Calculated properties

Calculations on triclinic Ag2Br2I2Zn (P1) with GFN1-xTB (tight binding) yield a conventional cell volume of 236.5 Å³ and a number of atoms in the cell of 7.
Calculations on Cs2LiRhF6 (P-3m1) with MS-B86bl yield a conventional cell volume (10 atoms) of 193.4 Å³.
Calculations on cubic InLiNiZr (P-43m) with SG4 yield a conventional cell volume of 261.0 Å³, a number of atoms in the cell of 16 and a volume per atom of 16.31 Å³.
With DFT (LDA), we obtain for tetragonal Mn2S2Tl (I4/mmm) a conventional cell volume of 167.9 Å³ and a number of formula units Z of 2.
Calculations on monoclinic Ga5Si2Y4 (P2/m) with DFT (r2SCAN) yield a conventional cell volume (Z = 1) of 231.1 Å³.
With DFT (r2SCAN), we obtain for tetragonal CsFe2O8P2 (I-4) a conventional cell volume (Z = 4) of 1007 Å³.
With DFT (r2SCAN), we obtain for orthorhombic Ag2GePbTe4 (Ama2) a conventional cell volume (32 atoms) of 1015 Å³.
With r²SCAN0, we obtain for monoclinic AcBr6K3 (C2/m) a conventional cell volume of 826.4 Å³, a number of atoms in the cell of 20 and a volume per atom of 41.32 Å³.